According to r²SCAN, Zn$_{2}$InGa$_{4}$ (Immm, No. 71) has a ⟨q$_{Bader}$⟩(Zn) of 0.06 e, a ⟨q$_{Bader}$⟩(In) of 0.32 e and a ⟨q$_{Bader}$⟩(Ga) of -0.11 e.
According to r²SCAN + spin-orbit coupling, hole-type charge carriers in Ag$_{6}$SiO$_{4}$(SO$_{4}$) (I4$_{1}$/amd, No. 141) (remark: The undoped crystal's own electrons and holes change the coefficient by 10 μV/K or more up to 10¹⁹ per cm³ at 300 K, up to 10²⁰ at 600 K and up to 10²⁰ at 900 K, and the second set's often at heavier doping and lower temperature too. Those values, of which some even have their sign reversed, hang on the gap, and on giving electrons and holes the same relaxation time. r2SCAN usually makes a gap too narrow. HSE06 gives these bands a gap of 0.90 eV) has a 300 K Seebeck coefficient when doped to 1e+18 carriers per cubic centimeter of -50 μV/K, a 300 K Seebeck coefficient when doped to 1e+19 carriers per cubic centimeter of 179 μV/K, a 300 K Seebeck coefficient when doped to 1e+20 carriers per cubic centimeter of 150 μV/K and a 300 K Seebeck coefficient when doped to 1e+21 carriers per cubic centimeter of 28 μV/K.